First-principles data

Formula  Space group  Functional  Largest spin moment within a sphere [μB]
GdBiCu2O2S2  P4mm  DFT (r2SCAN)  6.85